Simulation summary

formula	space group	theory	result
orthorhombic TiTaVIr intermetallic	Pmmm	r2SCAN	Ta–V nearest-neighbor distance 2.66 Å; Ti–Ir nearest-neighbor distance 2.66 Å
Mn8O13F3	P1	r²SCAN+U	Mn–O nearest-neighbor distance 1.81 Å; Mn–F nearest-neighbor distance 1.97 Å
hexagonal titanium bismuth nitride Ti2BiN	P63/mmc	r2SCAN	Ti–N nearest-neighbor distance 2.13 Å; Ti–Bi nearest-neighbor distance 2.99 Å
hexagonal EuNiAl9 intermetallic	P63/mmc	r2SCAN	Ni–Al nearest-neighbor distance 2.47 Å; Eu–Al nearest-neighbor distance 3.29 Å
triclinic CrPd6Pt2 intermetallic	P-1	r2SCAN	d_NN(Pt–Pt) 2.70 Å; Cr–Pd nearest-neighbor distance 2.72 Å; d_NN(Pd–Pd) 2.74 Å
orthorhombic SeO2	P212121	r²SCAN+rVV10	Se–O nearest-neighbor distance 1.62 Å
Y2Fe3Al9	Cmcm	r2SCAN	Fe–Al nearest-neighbor distance 2.49 Å; Y–Al nearest-neighbor distance 3.01 Å
tetragonal Sc3ZnAl2 intermetallic	P4/mmm	r2SCAN	Sc–Zn nearest-neighbor distance 2.87 Å; Sc–Al nearest-neighbor distance 2.93 Å
monoclinic C9H13N3OSSn	P21	r²SCAN+rVV10	H–C nearest-neighbor distance 1.08 Å; N–C nearest-neighbor distance 1.16 Å; N–O nearest-neighbor distance 1.32 Å; C–S nearest-neighbor distance 1.71 Å; Sn–C nearest-neighbor distance 2.13 Å
trigonal rubidium mercury chromium fluoride RbHgCrF6	P312	r²SCAN+U	Cr–F nearest-neighbor distance 1.92 Å; Hg–F nearest-neighbor distance 2.31 Å; Rb–F nearest-neighbor distance 2.82 Å
trigonal Ag7Au2 intermetallic	P-31m	r2SCAN	d_NN(Ag–Ag) 2.89 Å; Ag–Au nearest-neighbor distance 2.90 Å
tetragonal NbFePt6 intermetallic	P4/mmm	r2SCAN	Nb–Pt nearest-neighbor distance 2.77 Å; d_NN(Pt–Pt) 2.77 Å; Fe–Pt nearest-neighbor distance 2.78 Å